{"formula": "HfInV2", "sg": "P4/mmm", "xc": "PBEsol", "remark": "not the ground state; doubtful", "unit cell volume [Å³]": 66.61, "number of atoms in the cell": 4, "volume per atom [Å³]": 16.65}
{"formula": "AsBa3H3Mg3P2", "sg": "R3", "xc": "HISS", "unit cell volume (hexagonal axes) [Å³]": 774.1, "number of formula units Z": 3, "volume per atom [Å³]": 21.50}
{"formula": "K2O8RbTbV2", "sg": "P-3m1", "xc": "r²SCAN+rVV10", "unit cell volume (14 atoms) [Å³]": 229.7}
{"formula": "Be2Cd3S3Se2", "sg": "R3m", "xc": "r²SCAN", "unit cell volume (hexagonal axes) [Å³]": 660.9, "number of formula units Z": 3}